DFT results

| Compound | Symmetry | System | Method | Remark | Result |
|---|---|---|---|---|---|
| orthorhombic V2TaSi6 | No. 21 | under an applied pressure of 7.5 GPa | PBEsol+DMFT | - | γ_el 14.085 mJ/(mol K²) |
| Ca3Pd2Ag3 | P-62m | - | r²SCAN | - | energy above the ground-state hull 26 meV atom⁻¹; cohesive energy (E_coh) 3.34 eV per atom; DOS at E_F 0.37 per eV per atom; unrenormalised electronic heat capacity coefficient 6.96 mJ/(mol K²); crystallographic density D_x 6.11 g cm⁻³ |
| tetragonal Ga5IrMg | No. 123 | - | r²SCAN | - | energy above the ground-state hull 68 meV atom⁻¹; cohesive energy (E_coh) 3.54 eV per atom; DOS at E_F 0.25 per eV per atom; unrenormalised electronic heat capacity coefficient 4.20 mJ/(mol K²); crystallographic density D_x 7.93 g cm⁻³; spin-orbit-corrected formation energy per atom -0.244 eV per atom |
| monoclinic CoO2 | No. 12 | - | r2SCAN+U+rVV10 | - | C_v(50 K) 3.9 J/(mol K); C_v(100 K) 12.3 J/(mol K); C_v(200 K) 34.2 J/(mol K); C_v(298 K) 50.1 J/(mol K); C_v(600 K) 67.2 J/(mol K); C_v(1000 K) 72.0 J/(mol K) |
| tetragonal AgPd3Ti2 | No. 123 | - | r²SCAN | - | energy above the ground-state hull 78 meV atom⁻¹; cohesive energy (E_coh) 4.53 eV per atom; DOS at E_F 0.87 per eV per atom; unrenormalised electronic heat capacity coefficient 12.36 mJ/(mol K²); crystallographic density D_x 9.13 g cm⁻³ |
| orthorhombic WIn2N4 | No. 74 | - | PET-MAD, harmonic, at constant volume, on a structure that the potential relaxed and DFT didn't | - | harmonic heat capacity at 298 K by a learned potential 133.7 J/(mol K) |
| tetragonal CdHgTe2 | No. 122 | - | r2SCAN+rVV10 | - | vibrational entropy at 50 K 53.2 J/(mol K); vibrational entropy at 100 K 102.8 J/(mol K); vibrational entropy at 200 K 165.6 J/(mol K); vibrational entropy at 298 K 204.4 J/(mol K); vibrational entropy at 600 K 273.2 J/(mol K); vibrational entropy at 1000 K 324.0 J/(mol K) |
| cubic Au4CaAs | No. 216 | - | r²SCAN | - | energy above the ground-state hull 166 meV atom⁻¹; cohesive energy (E_coh) 3.44 eV per atom; DOS at E_F 0.40 per eV per atom; unrenormalised electronic heat capacity coefficient 5.70 mJ/(mol K²); crystallographic density D_x 12.4 g cm⁻³; spin-orbit-corrected formation energy per atom -0.334 eV per atom |
| monoclinic NiGeTe4 | No. 10 | - | r2SCAN+rVV10 | - | energy above the ground-state hull 88 meV atom⁻¹; cohesive energy (E_coh) 3.22 eV per atom; DOS at E_F 0.58 per eV per atom; unrenormalised electronic heat capacity coefficient 8.16 mJ/(mol K²); crystallographic density D_x 6.95 g cm⁻³; spin-orbit-corrected formation energy per atom -0.064 eV per atom |
| tetragonal IrMgSc | No. 107 | - | r²SCAN | - | energy above the ground-state hull 116 meV atom⁻¹; cohesive energy (E_coh) 4.92 eV per atom; DOS at E_F 0.07 per eV per atom; unrenormalised electronic heat capacity coefficient 0.48 mJ/(mol K²); crystallographic density D_x 7.85 g cm⁻³; spin-orbit-corrected formation energy per atom -0.615 eV per atom |
| monoclinic Ir3MgP2 | No. 12 | - | r²SCAN | - | energy above the ground-state hull 61 meV atom⁻¹; cohesive energy (E_coh) 5.54 eV per atom; DOS at E_F 0.24 per eV per atom; unrenormalised electronic heat capacity coefficient 3.42 mJ/(mol K²); crystallographic density D_x 12.14 g cm⁻³; spin-orbit-corrected formation energy per atom -0.536 eV per atom |
| triclinic NaClO4·2H2O | No. 2 | - | r2SCAN+rVV10 | - | vibrational entropy at 50 K 30 J/(mol K); vibrational entropy at 100 K 77 J/(mol K); vibrational entropy at 200 K 156 J/(mol K); vibrational entropy at 298 K 221 J/(mol K); vibrational entropy at 600 K 364 J/(mol K); vibrational entropy at 1000 K 487 J/(mol K) |
| cubic InZnPtNi | No. 216 | - | r²SCAN | - | energy above the ground-state hull 125 meV atom⁻¹; cohesive energy (E_coh) 3.88 eV per atom; DOS at E_F 0.46 per eV per atom; unrenormalised electronic heat capacity coefficient 4.36 mJ/(mol K²); crystallographic density D_x 12.13 g cm⁻³; spin-orbit-corrected formation energy per atom -0.314 eV per atom |
| tetragonal Cu8Co | No. 139 | (1 0 1) surface plane, film 9.7 angstroms in thickness | PBEsol+DMFT | - | γ_el 33.210 mJ/(mol K²) |
| Mg3Ni4Ga2 | C2/m | - | r²SCAN | - | energy above the ground-state hull 117 meV atom⁻¹; cohesive energy (E_coh) 3.50 eV per atom; DOS at E_F 0.48 per eV per atom; unrenormalised electronic heat capacity coefficient 10.08 mJ/(mol K²); crystallographic density D_x 5.49 g cm⁻³ |
| MgIn2 | Cmcm | - | r²SCAN | - | energy above the ground-state hull 49 meV atom⁻¹; cohesive energy (E_coh) 2.23 eV per atom; DOS at E_F 0.40 per eV per atom; unrenormalised electronic heat capacity coefficient 2.82 mJ/(mol K²); crystallographic density D_x 5.79 g cm⁻³ |
| trigonal Co3Os2Ge | No. 164 | lattice fixed to that of Fe2Co3Ge | PBEsol+DMFT | - | γ_el 19.848 mJ/(mol K²) |
| cubic AuMn4Ta | No. 216 | - | PBEsol+DMFT | - | γ_el 53.808 mJ/(mol K²) |
| amorphous Ga43Sn40Zn17 oxide | - | - | r2SCAN+rVV10 | a learned potential made the glass | phonon contribution to the entropy at room temperature 2.39 k_B per atom; vibrational zero-point energy 68.4 meV atom⁻¹ |
| orthorhombic NiCo4 | No. 71 | (0 1 0) surface plane, film 5.2 angstroms in thickness | PBEsol+DMFT | - | γ_el 160.40 mJ/(mol K²) |
| orthorhombic PtPdNi2 | No. 65 | - | r²SCAN | - | energy above the ground-state hull 18 meV atom⁻¹; cohesive energy (E_coh) 4.83 eV per atom; DOS at E_F 0.91 per eV per atom; unrenormalised electronic heat capacity coefficient 8.52 mJ/(mol K²); crystallographic density D_x 13.32 g cm⁻³; spin-orbit-corrected formation energy per atom -0.058 eV per atom |
| tetragonal Bi2Ca4Te | No. 122 | - | r2SCAN+rVV10 | - | vibrational entropy at 50 K 46.2 J/(mol K); vibrational entropy at 100 K 121.1 J/(mol K); vibrational entropy at 200 K 226.1 J/(mol K); vibrational entropy at 298 K 291.9 J/(mol K); vibrational entropy at 600 K 412.3 J/(mol K); vibrational entropy at 1000 K 501.2 J/(mol K) |
| orthorhombic BiY4Se2 | No. 63 | - | r2SCAN+rVV10 | - | energy above the ground-state hull 21 meV atom⁻¹; cohesive energy (E_coh) 5.10 eV per atom; DOS at E_F 0.45 per eV per atom; unrenormalised electronic heat capacity coefficient 7.35 mJ/(mol K²); crystallographic density D_x 6.37 g cm⁻³; spin-orbit-corrected formation energy per atom -1.474 eV per atom |
| Fe4Pt5Ag | P4/mmm | - | r²SCAN | - | energy above the ground-state hull 11 meV atom⁻¹; cohesive energy (E_coh) 5.28 eV per atom; DOS at E_F 0.63 per eV per atom; unrenormalised electronic heat capacity coefficient 14.8 mJ/(mol K²); crystallographic density D_x 15.09 g cm⁻³; spin-orbit-corrected formation energy per atom -0.269 eV per atom |
| BeGeAsP | Cc | - | r²SCAN | - | C_v(50 K) 14.4 J/(mol K); C_v(100 K) 38.0 J/(mol K); C_v(200 K) 67.6 J/(mol K); C_v(298 K) 81.6 J/(mol K); C_v(600 K) 94.4 J/(mol K); C_v(1000 K) 98.0 J/(mol K) |
| tetragonal Y5Si2B8 | No. 127 | - | r2SCAN, quasi-harmonic to first order, at constant pressure, with the electrons' part, if any | - | C_P (r²SCAN, T = 300 K) 274 J/(mol K) |
| rhombohedral Ag4Nb | No. 166 | - | PBEsol+DMFT | - | γ_el 5.690 mJ/(mol K²) |
| Sc4Bi3Te | Cmmm | - | r2SCAN+rVV10 | - | vibrational entropy at 50 K 47.2 J/(mol K); vibrational entropy at 100 K 126.4 J/(mol K); vibrational entropy at 200 K 242.4 J/(mol K); vibrational entropy at 298 K 317.6 J/(mol K); vibrational entropy at 600 K 454.4 J/(mol K); vibrational entropy at 1000 K 555.2 J/(mol K) |
| tetragonal InRh5Mg2Si2 | No. 127 | - | r²SCAN | - | energy above the ground-state hull 6 meV atom⁻¹; cohesive energy (E_coh) 4.98 eV per atom; DOS at E_F 0.29 per eV per atom; unrenormalised electronic heat capacity coefficient 6.9 mJ/(mol K²); crystallographic density D_x 7.98 g cm⁻³ |
| YRh4B4 | P42/nmc | - | r²SCAN | - | heat capacity per unit mass at room temperature 0.352 J/(g K); molar electronic heat capacity C_e 2.7 J/(mol K) |
| Ba2CaCuMn2F14 | C2/c | - | r2SCAN+U | - | C_v(50 K) 96 J/(mol K); C_v(100 K) 228 J/(mol K); C_v(200 K) 370 J/(mol K); C_v(298 K) 428 J/(mol K); C_v(600 K) 478 J/(mol K); C_v(1000 K) 492 J/(mol K) |
| cubic RhV | No. 221 | - | PBEsol+DMFT | - | γ_el 26.08 mJ/(mol K²) |